Simulation summary

| crystal | symmetry | system | theory | remark | result |
|---|---|---|---|---|---|
| IrCo6Ti5 | Cmmm | - | HSE12 | - | density of states N(E) averaged over approximately EF ± 0.4 eV 0.305 states/eV per atom |
| In3AsSb2 | P-3m1 | 17% unlike-species pairs, P-3m1 ordering | MS-PBEl | - | density of states N(E) averaged over approximately EF ± 0.4 eV 0.521 states/eV per atom |
| CoSi | Pnma | - | SOGGA | - | density of states N(E) averaged over approximately EF ± 0.4 eV 0.543 states/eV per atom |
| tetragonal Mo5Si3 | I4/mcm | under an applied pressure of 4 GPa | vdW-DF-C09 | - | density of states N(E) averaged over approximately EF ± 0.4 eV 0.643 states/eV per atom |
| Ni4Ag3In3 | P-3m1 | - | SCAN+rVV10 | - | density of states N(E) averaged over approximately EF ± 0.4 eV 0.558 states/eV per atom |
| Ba2Zn4AlSn3 | C222 | substitutional Cu on the Zn site (site 2 of 3), site fraction 1/12 | r2SCAN+rVV10 | - | density of states N(E) averaged over approximately EF ± 0.4 eV 0.300 states/eV per atom |
| Fe3Co2PtNi6 | Pm | - | SCAN | - | density of states N(E) averaged over approximately EF ± 0.4 eV 0.764 states/eV per atom; spin polarization around the Fermi energy -59.86 %; maximum atom-resolved spin moment 3.046 μ_B |
| HfWSi | Pnma | substitutional Bi on the Si site, site fraction 1/8 | DFT (r2SCAN) | - | density of states N(E) averaged over approximately EF ± 0.4 eV 0.423 states/eV per atom |
| V2Bi | I4/mmm | - | optPBE-vdW | - | density of states N(E) averaged over approximately EF ± 0.4 eV 0.793 states/eV per atom |
| AgCu3Au3In | P3m1 | 2 + 2 superlattice | TM | doubtful: the k-mesh, or the interpolation on it, may be too coarse | density of states N(E) averaged over approximately EF ± 0.4 eV 0.291 states/eV per atom |
| ZrSe | P63/mmc | - | rev-vdW-DF2 | - | density of states N(E) averaged over approximately EF ± 0.4 eV 0.397 states/eV per atom; ΔE (vs. P-6m2 phase) 68.41 meV per atom |
| V2W3N5 | P-6m2 | neutral antisite vanadium on the W sublattice (site 2 of 2), 40 atoms/cell | WC | - | density of states N(E) averaged over approximately EF ± 0.4 eV 0.417 states/eV per atom |
| CoNi5O8 | F-43m | - | HLE17 | - | density of states N(E) averaged over approximately EF ± 0.4 eV 0.787 states/eV per atom; spin polarization around the Fermi energy 29.09 %; maximum atom-resolved spin moment 2.409 μ_B |
| ScCu5Sn2 | P4/mmm | neutral missing Cu atom (13-fold site), 32 atoms/cell | DFT-LDA | - | density of states N(E) averaged over approximately EF ± 0.4 eV 0.332 states/eV per atom |
| Cu2ZnGaTe4 | Aem2 | - | r2SCAN+SOC | - | density of states N(E) averaged over approximately EF ± 0.4 eV 0.379 states/eV per atom |
| Nb6PtAl | Pm-3 | neutral Pt-on-Nb antisite, 32-atom cell | r2SCAN+SOC | - | density of states N(E) averaged over approximately EF ± 0.4 eV 0.992 states/eV per atom |
| Zr5NiSb3 | P63/mcm | substitutional Sc on the Zr site (8-fold site), site fraction 1/20 | DFT (PBEsol) | - | density of states N(E) averaged over approximately EF ± 0.4 eV 0.670 states/eV per atom |
| TiNbCSn | P-6m2 | substitutional Ga on the Sn site (next to 6 Nb and 6 Sn), site fraction 1/8 | DFT-LDA | - | density of states N(E) averaged over approximately EF ± 0.4 eV 0.502 states/eV per atom |
| HfPt9Zn2 | P4/mmm | neutral B interstitial, 24 atoms/cell | hybrid DFT (HSE06) | - | density of states N(E) averaged over approximately EF ± 0.4 eV 0.399 states/eV per atom |
| infinite-layer SrCuO2 | - | substitutional Cd on the Sr site, site fraction 1/8 | hybrid DFT (HSE06) | - | density of states N(E) averaged over approximately EF ± 0.4 eV 0.144 states/eV per atom |
| NbAu2 | Cmmm | - | HSE12s | - | density of states N(E) averaged over approximately EF ± 0.4 eV 0.258 states/eV per atom |
| Pt5Se8Te2 | P-3m1 | neutral antisite Se on the Pt sublattice (site 2 of 3), 45 atoms/cell | HSEsol | - | density of states N(E) averaged over approximately EF ± 0.4 eV 0.199 states/eV per atom |
| LaCoNiGa5 | C2 | - | DFT (r2SCAN) | - | density of states N(E) averaged over approximately EF ± 0.4 eV 0.394 states/eV per atom |
| Sb3Al3N2As4 | P3m1 | - | hybrid DFT (HSE06) | - | density of states N(E) averaged over approximately EF ± 0.4 eV 0.290 states/eV per atom |
| Y4Hf3ZrAs4 | C2/m | - | DFT (r2SCAN) | - | density of states N(E) averaged over approximately EF ± 0.4 eV 0.814 states/eV per atom |
| Co2Ag2CuIr | C2/m | - | HSEsol | - | density of states N(E) averaged over approximately EF ± 0.4 eV 0.301 states/eV per atom; spin polarization around the Fermi energy -22.37 %; maximum atom-resolved spin moment 2.303 μ_B |
| ZnGa3Al12 | P4/mmm | substitutional Cd on the Al site (site 3 of 5), site fraction 1/24 | DFT (PBEsol) | - | density of states N(E) averaged over approximately EF ± 0.4 eV 0.367 states/eV per atom |
| ZrVN2 | P3m1 | +2% biaxial strain in the (0001) plane, other dimensions held | DFT (PBEsol) | - | density of states N(E) averaged over approximately EF ± 0.4 eV 0.651 states/eV per atom; total energy per atom referenced to zero strain 13.56 meV per atom; ⟨σ∥⟩ (tension positive) 10.20 GPa |
| Sc5Pd4Si6 | C2/m | Ti substituting for Sc (12-fold site), 1 in 10 | hybrid DFT (HSE06) | - | density of states N(E) averaged over approximately EF ± 0.4 eV 0.222 states/eV per atom |
| Y8CP3Se3 | R-3m | neutral He interstitial, 30 atoms/cell | hybrid DFT (HSE06) | - | density of states N(E) averaged over approximately EF ± 0.4 eV 0.377 states/eV per atom |
| Ti2GaGe | P63/mmc | - | DFT (PBEsol) | - | density of states N(E) averaged over approximately EF ± 0.4 eV 0.682 states/eV per atom |
| Zr6GeBi2 | P-6 | - | vdW-DF-cx | - | density of states N(E) averaged over approximately EF ± 0.4 eV 0.722 states/eV per atom |